DFT results

Sr2Ca3Sb3 [P6_3/mcm] | r2SCAN+rVV10 | Ca quadrupolar coupling magnitude 3.06 MHz | highest NQR transition frequency for Ca 0.628 MHz | Vzz(Sb) 5.42 ×10²¹ V/m² | ηQ(Sb) 0.67 | Sb quadrupolar coupling magnitude 71.1 MHz | highest NQR transition frequency for Sb 19.9 MHz
monoclinic aluminum niobate [C2/m], N_O defect, site 4i at 0.27 0 0.17 | HSE | (3+/2+) level relative to the valence band maximum 0.40 eV | (3+/2+) level's depth below the conduction band minimum 4.27 eV | (2+/1+) level relative to the valence band maximum 1.32 eV | (2+/1+) level's depth below the conduction band minimum 3.35 eV | (1+/1-) level relative to the valence band maximum 1.85 eV | (1+/1-) level's depth below the conduction band minimum 2.83 eV
TiZrV2Se8 [P2/m], at 1 GPa | r2SCAN+D3(BJ) | computed band gap 0.00 eV
Sc2CSb [P63/mmc] | r²SCAN | Vzz(Sc) 1.20 ×10²¹ V/m² | ηQ(Sc) 0.00 | Sc quadrupolar coupling magnitude 6.39 MHz | highest NQR transition frequency for Sc 1.37 MHz | Vzz(C) 0.41 ×10²¹ V/m² | ηQ(C) 0.00